First-principles data

Within DFT-r2SCAN, LaRu2GeAs [I4mm] is found to have an energy above the hull (EAH) of 15 meV/atom, a cohesive energy (E_coh) of 5.48 eV per atom, a density of states at the Fermi level of 0.46 per eV per atom, a γ_band of 5.45 mJ/(mol K²) and a density ρ of 8.66 g/cc.
K4ThO4 [P-1] was studied in r2SCAN, harmonic, at constant volume, where its harmonic heat capacity C_V at 298 K (r2SCAN) equals 203.4 J/(mol K).
Within PBEsol+DMFT, tetragonal Cr2Rh3Cu [P4/mmm, #123] is found to have a coefficient of the T-linear term in the electronic heat capacity of 19.914 mJ/(mol K²).
Within PBEsol+DMFT, rhombohedral Ba2RuAu [R3m, #160] is found to have a coefficient of the T-linear term in the electronic heat capacity of 8.144 mJ/(mol K²).
Ta2TiGeSi5 [C2] was studied in PBEsol+DMFT, where its coefficient of the T-linear term in the electronic heat capacity equals 5.157 mJ/(mol K²).
Within PBEsol+DMFT, cubic HfTi3C4 [Pm-3m, #221] is found to have a coefficient of the T-linear term in the electronic heat capacity of 2.664 mJ/(mol K²).
cubic Nb3Pd [Pm-3n, #223] was studied in PET-OMAD-S (machine-learned potential), where its average linear thermal expansion coefficient at room temperature equals 7.842 ppm/K, its heat-capacity-weighted average of the mode Grüneisen parameters at room temperature equals 1.764, its molar heat capacity at constant pressure and 300 K equals 97.32 J/(mol K) and its entropy at 298.15 K equals 147.68 J/(mol K).
BaSrMg2Si2 [P4mm] was studied in DFT-r2SCAN, where its heat capacity C_v at 50 K equals 42.0 J/(mol K), its heat capacity C_v at 100 K equals 91.2 J/(mol K), its heat capacity C_v at 200 K equals 129.6 J/(mol K), its heat capacity C_v at 298 K equals 139.8 J/(mol K), its heat capacity C_v at 600 K equals 147.0 J/(mol K) and its heat capacity C_v at 1000 K equals 148.8 J/(mol K).
trigonal LaTiNi2Ge2 [P-3m1, #164] was studied in DFT-r2SCAN, where its energy above the hull (EAH) equals 0.0 meV/atom, its cohesive energy (E_coh) equals 5.06 eV per atom, its density of states at the Fermi level equals 0.60 per eV per atom, its γ_band equals 8.52 mJ/(mol K²) and its density ρ equals 7.18 g/cc.
melt-quenched amorphous Sb0.44Te0.56 was studied in r2SCAN+rVV10 (remark: a learned potential made the glass), where its phonon entropy at room temperature equals 6.10 k_B per atom and its ZPVE equals 16.7 meV/atom.
Within DFT-r2SCAN, Ba2SiN2 [Cmce] is found to have an energy above the hull (EAH) of 201 meV/atom, a cohesive energy (E_coh) of 4.56 eV per atom, a density of states at the Fermi level of 0.09 per eV per atom, a γ_band of 1.00 mJ/(mol K²) and a density ρ of 5.05 g/cc.
tetragonal MgAu3Al2 [P4/mmm, #123] was studied in DFT-r2SCAN, where its energy above the hull (EAH) equals 96 meV/atom, its cohesive energy (E_coh) equals 3.59 eV per atom, its density of states at the Fermi level equals 0.27 per eV per atom, its γ_band equals 3.84 mJ/(mol K²), its density ρ equals 11.18 g/cc and its SOC-corrected formation energy equals -0.416 eV per atom.
Within DFT-r2SCAN, tetragonal Pd4Te [P-421c, #114] is found to have an energy above the hull (EAH) of 40 meV/atom, a cohesive energy (E_coh) of 3.93 eV per atom, a density of states at the Fermi level of 0.40 per eV per atom, a γ_band of 4.75 mJ/(mol K²), a density ρ of 10.7 g/cc and a SOC-corrected formation energy of -0.184 eV per atom. In the lab, Pd4Te (primitive cubic) shows a density of 11.4 g/cm³ (pycnometry).
tetragonal CaRh2Zn9 [I41/amd, #141] was studied in DFT-r2SCAN, where its energy above the hull (EAH) equals 22 meV/atom, its cohesive energy (E_coh) equals 2.52 eV per atom, its density of states at the Fermi level equals 0.41 per eV per atom, its γ_band equals 11.5 mJ/(mol K²) and its density ρ equals 7.41 g/cc.
Within r2SCAN+rVV10, melt-quenched amorphous hafnium silicon oxynitride (Si/(Hf+Si) = 0.48, N/(N+O) = 0.5) (remark: a learned potential made the glass) is found to have a phonon entropy at room temperature of 1.97 k_B per atom and a ZPVE of 87.4 meV/atom.
Within PET-MAD, harmonic, at constant volume, on a structure that the potential relaxed and DFT didn't, orthorhombic La2Mg3Ge3 [Pnma, #62] is found to have a constant-volume heat capacity C_V at 298 K (MLIP, harmonic approximation) of 188.8 J/(mol K).
Within DFT-r2SCAN, monoclinic Ba2Pd6SnSi [C2/m, #12] is found to have an energy above the hull (EAH) of 29 meV/atom, a cohesive energy (E_coh) of 4.34 eV per atom, a density of states at the Fermi level of 0.41 per eV per atom, a γ_band of 9.8 mJ/(mol K²), a density ρ of 7.80 g/cc and a SOC-corrected formation energy of -0.673 eV per atom.
tetragonal Ta4NiAl [P4/mcc, #124] was studied in DFT-r2SCAN, where its energy above the hull (EAH) equals 46 meV/atom, its cohesive energy (E_coh) equals 6.91 eV per atom, its density of states at the Fermi level equals 0.70 per eV per atom, its γ_band equals 9.84 mJ/(mol K²), its density ρ equals 13.7 g/cc and its SOC-corrected formation energy equals -0.240 eV per atom.
cubic Ti2MoAl [Fm-3m, #225] was studied in DFT-PBEsol, where its lowest zone-center optical phonon frequency (negative if imaginary) equals 167.2 cm-1, its average linear thermal expansion coefficient at room temperature equals 7.205 ppm/K, its heat-capacity-weighted average of the mode Grüneisen parameters at room temperature equals 1.409, its molar heat capacity at constant pressure and 300 K equals 92.80 J/(mol K) and its entropy at 298.15 K equals 106.92 J/(mol K).
Within DFT-r2SCAN, HfZrTa4 [F-43m] is found to have an energy above the hull (EAH) of 108 meV/atom, a cohesive energy (E_coh) of 7.22 eV per atom, a density of states at the Fermi level of 1.89 per eV per atom, a γ_band of 26.76 mJ/(mol K²), a density ρ of 13.7 g/cc and a SOC-corrected formation energy of 0.089 eV per atom.
Within DFT-r2SCAN, tetragonal Ti2Co2RhIrAl2 [P-4m2, #115] is found to have an energy above the hull (EAH) of 0.0 meV/atom, a cohesive energy (E_coh) of 5.69 eV per atom, a density of states at the Fermi level of 0.30 per eV per atom, a γ_band of 5.68 mJ/(mol K²), a density ρ of 8.73 g/cc and a SOC-corrected formation energy of -0.868 eV per atom.
Within DFT-r2SCAN, tetragonal Sc4RuGa [P4/mmm, #123] is found to have an energy above the hull (EAH) of 74 meV/atom, a cohesive energy (E_coh) of 4.66 eV per atom, a density of states at the Fermi level of 0.79 per eV per atom, a γ_band of 11.16 mJ/(mol K²) and a density ρ of 4.83 g/cc.
co-substituted Ni3In7 (Au on 1/6 Ni sites, Bi on 6/14 In sites) was studied in DFT-r2SCAN (remark: it fails the test of stability), where its ΔV/V on formation from the elements equals -10.8 %, its heat of formation equals 0.00965 eV/atom and its E_hull (compound itself excluded from the hull) equals 0.18 eV/atom.
orthorhombic Ca2AgAu [Amm2, #38] was studied in DFT-r2SCAN, where its energy above the hull (EAH) equals 0.0 meV/atom, its cohesive energy (E_coh) equals 3.20 eV per atom, its density of states at the Fermi level equals 0.63 per eV per atom, its γ_band equals 5.92 mJ/(mol K²), its density ρ equals 6.17 g/cc and its SOC-corrected formation energy equals -0.587 eV per atom.